Computed values

Task: estimate the r²SCAN+rVV10 result for C2/m TiO(20-1) on Fm-3m Al(100).
Answer: interfacial work of separation 1.90 J/m², shortest nearest-neighbor distance across the interface 2.12 Å and ΔΦ (film relative to the substrate) -1.55 eV

Task: estimate the r²SCAN+rVV10 result for Co2B(211) (I4/mcm) on top of MoS2(0001) (P6_3/mmc) (remark: this method failed a lab check: work of separation).
Answer: interfacial work of separation 0.93 J/m²

Task: estimate the r²SCAN+rVV10 result for Au(100) (Fm-3m) on top of KTaO3(100) (Pm-3m) (remark: this method failed a lab check: work of separation).
Answer: interfacial work of separation 0.346 J/m²

Q: What does r²SCAN+rVV10 give for Fm-3m SrF2(111) on C2/c Bi2Se3O10(100)?
A: The interfacial work of separation is 0.462 J/m², the shortest nearest-neighbor distance across the interface is 2.05 Å and the interface dipole potential step ΔV is -0.860 eV.

Task: estimate the r²SCAN+rVV10 result for NiAl(111) (Pm-3m) on top of Ir(111) (Fm-3m).
Answer: interfacial work of separation 4.20 J/m², shortest nearest-neighbor distance across the interface 2.35 Å and ΔΦ (film relative to the substrate) -1.36 eV

Q: What does r²SCAN+rVV10 give for TiAlN2(001) (P4/mmm) [rock salt (100)] on top of SnO(001) (P4/nmm) (remark: this method failed a lab check: work of separation)?
A: The interfacial work of separation is 0.79 J/m².

Task: estimate the r²SCAN+rVV10 result for MgO2H2(0001) (P-3m1) on top of Sb2Te3(0001) (R-3m).
Answer: interfacial work of separation 0.22 J/m², shortest nearest-neighbor distance across the interface 2.61 Å and interface dipole potential step ΔV -0.20 eV

Task: estimate the r²SCAN+rVV10 result for I-42d ZnGeP2(100) on P4/nmm CaHBr(001).
Answer: interfacial work of separation 0.25 J/m², shortest nearest-neighbor distance across the interface 3.21 Å and interface dipole potential step ΔV -0.27 eV

Experiment gives Ni on ThO2 a work of adhesion of 1.1 J/m² (1473 K, solid metal, equilibrium particle profile).
Task: estimate the r²SCAN+rVV10 result for Ni(111) on fluorite-structured ThO2(111) (remark: this method failed a lab check: a work of adhesion's change between two substrates).
Answer: interfacial work of separation 1.33 J/m², work of adhesion (lesser of the work of separation and twice the metal surface energy) 1.33 J/m² and contact angle θ 117 deg

Task: estimate the r²SCAN+rVV10 result for ZrAl3(001) (I4/mmm) on top of W(100) (Im-3m).
Answer: interfacial work of separation 4.56 J/m², shortest nearest-neighbor distance across the interface 2.49 Å and ΔΦ (film relative to the substrate) -0.242 eV

Task: estimate the r²SCAN+rVV10 result for Pnma LaAsTe(001) on P-4m2 AlInAs2(001) [zincblende (100)].
Answer: interfacial work of separation 0.87 J/m², shortest nearest-neighbor distance across the interface 2.94 Å and interface dipole potential step ΔV -0.74 eV

Task: estimate the r²SCAN+rVV10 result for Al(100) (Fm-3m) on top of CaO(100) (Fm-3m), lattice match 2 (remark: this method failed a lab check: work of separation).
Answer: interfacial work of separation 0.806 J/m²

Q: What does r²SCAN+rVV10 give for NdPt2(110) (Fd-3m) on top of Hf5Al3N(10-10) (P6_3/mcm)?
A: The interfacial work of separation is 3.75 J/m², the shortest nearest-neighbor distance across the interface is 2.67 Å and the ΔΦ (film relative to the substrate) is -0.524 eV.

Task: estimate the r²SCAN+rVV10 result for Pm-3m Ca3SnO(110) on Ibam Ba2ZnSb2(010).
Answer: interfacial work of separation 0.51 J/m², shortest nearest-neighbor distance across the interface 3.17 Å and interface dipole potential step ΔV -0.15 eV

Q: What does r²SCAN+rVV10 give for TaSb2(001) (C2/m) on top of Pt2Si(101) (I4/mmm)?
A: The interfacial work of separation is 3.01 J/m², the shortest nearest-neighbor distance across the interface is 2.58 Å and the ΔΦ (film relative to the substrate) is -1.28 eV.

Task: estimate the r²SCAN+rVV10 result for ZnS(110) (F-43m) on top of Gd3NbO7(100) (Cmcm).
Answer: interfacial work of separation 1.19 J/m², shortest nearest-neighbor distance across the interface 1.89 Å and interface dipole potential step ΔV 2.45 eV

Task: estimate the r²SCAN+rVV10 result for Au(100) (Fm-3m) on top of CuAlO2(01-12) (R-3m) (remark: this method failed a lab check: work of separation).
Answer: interfacial work of separation 1.06 J/m²

Task: estimate the r²SCAN+rVV10 result for Ti6O(10-11) (P-31c) on top of Cu(100) (Fm-3m), lattice match 2.
Answer: interfacial work of separation 3.61 J/m², shortest nearest-neighbor distance across the interface 2.36 Å and ΔΦ (film relative to the substrate) -1.10 eV

Task: estimate the r²SCAN+rVV10 result for Au(111) (Fm-3m) on top of Ti3InN(111) (Pm-3m).
Answer: interfacial work of separation 3.73 J/m², shortest nearest-neighbor distance across the interface 2.77 Å and ΔΦ (film relative to the substrate) 0.560 eV

Q: What does r²SCAN+rVV10 give for TaSi2(0001) (P6_422) on top of InSe(0001) (P-6m2) (remark: this method failed a lab check: work of separation)?
A: The interfacial work of separation is 0.618 J/m².

Q: What does r²SCAN+rVV10 give for K(110) on Zr-ended ZrB2(0001) (aluminium diboride structure)?
A: The interfacial work of separation is 1.09 J/m², the work of adhesion (lesser of the work of separation and twice the metal surface energy) is 0.26 J/m², the contact angle θ is 0 deg and the interfacial spacing d is 3.52 Å.

Task: estimate the r²SCAN+rVV10 result for MoP(0001) (P-6m2) on top of LaB6(111) (Pm-3m).
Answer: interfacial work of separation 3.19 J/m², shortest nearest-neighbor distance across the interface 2.12 Å and ΔΦ (film relative to the substrate) 0.35 eV

Q: What does r²SCAN+rVV10 give for SnO(001) (P4/nmm) on top of BaTiO3(210) (P4mm)?
A: The interfacial work of separation is 0.561 J/m², the shortest nearest-neighbor distance across the interface is 2.16 Å and the interface dipole potential step ΔV is 2.22 eV.

Task: estimate the r²SCAN+rVV10 result for ZnSe(110) (F-43m) on top of Si3Ge(112) (P-4m2) [diamond structure (110)].
Answer: interfacial work of separation 1.87 J/m², shortest nearest-neighbor distance across the interface 2.34 Å and interface dipole potential step ΔV -0.323 eV

Q: What does r²SCAN+rVV10 give for Im-3m Nb(110) on R-3c LaAlO3(10-14) (remark: this method failed a lab check: work of separation)?
A: The interfacial work of separation is 1.98 J/m².

Q: What does r²SCAN+rVV10 give for SrS(100) (Fm-3m) on top of BaTiO3(010) (Amm2)?
A: The interfacial work of separation is 0.757 J/m², the shortest nearest-neighbor distance across the interface is 2.37 Å and the interface dipole potential step ΔV is -0.522 eV.

Task: estimate the r²SCAN+rVV10 result for Pm-3n V3Ge(111) on I4/mmm Pa(110).
Answer: interfacial work of separation 3.67 J/m², shortest nearest-neighbor distance across the interface 2.69 Å and ΔΦ (film relative to the substrate) 0.21 eV

Task: estimate the r²SCAN+rVV10 result for CdSe(11-20) (P6_3mc) on top of Li3Sb(100) (Fm-3m).
Answer: interfacial work of separation 0.817 J/m², shortest nearest-neighbor distance across the interface 2.36 Å and interface dipole potential step ΔV 1.91 eV

Q: What does r²SCAN+rVV10 give for Ar(110) (Fm-3m) on top of ZnO(11-20) (P6_3mc)?
A: The interfacial work of separation is 0.153 J/m², the shortest nearest-neighbor distance across the interface is 2.89 Å and the interface dipole potential step ΔV is -0.681 eV.

Q: What does r²SCAN+rVV10 give for I41/amd Mo2N(100) on Pm-3m BaSnO3(100), fit 2 (remark: this method failed a lab check: work of separation)?
A: The interfacial work of separation is 3.11 J/m².

Task: estimate the r²SCAN+rVV10 result for Co2AlSi2(0001) (P-3m1) on top of InTe(111) (Fm-3m).
Answer: interfacial work of separation 1.15 J/m², shortest nearest-neighbor distance across the interface 2.61 Å and ΔΦ (film relative to the substrate) 0.869 eV

Task: estimate the r²SCAN+rVV10 result for RuAl(110) (Pm-3m) on top of VS4(11-1) (C2/c) (remark: this method failed a lab check: work of separation).
Answer: interfacial work of separation 2.07 J/m²